Pb$_{2}$VI$_{6}$ (space group C2/m) was studied in r2SCAN+rVV10, where its lowest optical phonon at the zone centre (negative if imaginary) equals 14.20 cm⁻¹.
Within r2SCAN, the (10$\bar{1}$0) facet of Pd$_{5}$Mn (space group P$\bar{6}$2m) (terminated by 2 Pd over MnPd) is found to have a surface energy of 1.80 J/m².
Within r2SCAN, AlCo$_{5}$Y$_{12}$ (space group Immm) is found to have an elastic constant (C11) of 95.9 GPa, an elastic constant (C12) of 30.4 GPa, an elastic constant (C13) of 32.0 GPa, an elastic constant (C22) of 95.0 GPa, an elastic constant (C23) of 43.5 GPa and an elastic constant (C33) of 97.8 GPa.
Within r2SCAN with spin–orbit coupling, C13H10AgF3N4O3S (space group P-1) is found to have a valence spin splitting of 0.00 meV, a valence spin splitting coefficient α of 0.00 eV Å, a conduction spin splitting of 0.00 meV and a conduction spin splitting coefficient α of 0.00 eV Å.